Simulation summary

At the r2SCAN meta-GGA level, rhombohedral Cu<sub>2</sub>Cr<sub>3</sub>HfSe<sub>8</sub> (R-3m) shows a computed band gap of 0.00 eV. According to HSE06 hybrid DFT, monoclinic CsCrCl<sub>3</sub> (C2/c) has a computed band gap of 3.29 eV. At the r2SCAN meta-GGA level, tetragonal MnPd<sub>14</sub>Al (P4/mmm) shows a computed band gap of 0.00 eV. At the DFT (PBEsol) level, rhombohedral Mg<sub>2</sub>CoZn<sub>3</sub> (R-3m) shows a computed band gap of 0.00 eV. According to HSE06 hybrid DFT, V3O7 (Pmmn) has a computed band gap of 2.19 eV. According to DD-r2SCANH, triclinic C<sub>6</sub>Cl<sub>8</sub>O<sub>4</sub> (P-1) (at 3 GPa) has a computed band gap of 4.87 eV. According to HSE06 hybrid DFT, rhombohedral LiHF<sub>2</sub> (R-3m) has a computed band gap of 10.68 eV. According to r2SCAN meta-GGA, tetragonal Ta<sub>3</sub>In (P4/mmm) (-1.2% biaxial strain in the (100) plane) has a computed band gap of 0.00 eV. In experiments on SnSe2 (P-3m1), the band gap is 1.03 eV (n-type). According to HSE06 hybrid DFT, trigonal SnSe<sub>2</sub> (P-3m1) has a computed band gap of 1.43 eV. At the rVV10 level, orthorhombic WReSSe<sub>3</sub> (Pmn2<sub>1</sub>) shows a computed band gap of 0.00 eV. At the HSE06 hybrid DFT level, Cs2KNpCl6 (R-3m) shows a computed band gap of 3.67 eV. At the HSE06 hybrid DFT level, monoclinic LiUNbO<sub>6</sub> (P2<sub>1</sub>/c) shows a computed band gap of 3.74 eV. According to HSE06 hybrid DFT, monoclinic Fr<sub>2</sub>Na<sub>3</sub>H<sub>5</sub> (C2/m) has a computed band gap of 4.01 eV. At the vdW-DF-C09 level, monoclinic Pd<sub>2</sub>Pt<sub>2</sub>Al (C2/m) (on the lattice of Ni2Pt2Al) shows a computed band gap of 0.00 eV. At the r2SCAN meta-GGA level, orthorhombic MnPt<sub>2</sub> (Cmcm) shows a computed band gap of 0.00 eV. According to HSE06 hybrid DFT, hexagonal AgZn<sub>18</sub>W<sub>17</sub>N<sub>36</sub> (P-6m2) has a computed band gap of 0.13 eV. According to HSE06 hybrid DFT, monoclinic Cu<sub>2</sub>C<sub>5</sub>NH<sub>4</sub>SCl (Pc) has a computed band gap of 2.60 eV. At the HSE06 hybrid DFT level, monoclinic Tl<sub>2</sub>HgSnBr<sub>4</sub> (C2/m) shows a computed band gap of 2.06 eV. According to r2SCAN meta-GGA, trigonal TiTaGaC (P-3m1) has a computed band gap of 0.00 eV. At the r2SCAN+U+rVV10 level, rhombohedral TiGeO<sub>3</sub> (R-3) shows a computed band gap of 1.27 eV. At the HSE06+D3 level, monoclinic HBiSe<sub>2</sub>O<sub>6</sub> (Cc) shows a computed band gap of 5.07 eV. At the HSE06 hybrid DFT level, orthorhombic Pa<sub>2</sub>S<sub>3</sub> (Pnma) shows a computed band gap of 0.00 eV. At the r2SCAN meta-GGA level, tetragonal Ca<sub>2</sub>TaPt<sub>3</sub>Si<sub>4</sub> (P-4m2) shows a computed band gap of 0.00 eV. According to HSE06 hybrid DFT, C7H6O4N3S2Cl (P1) has a computed band gap of 4.47 eV.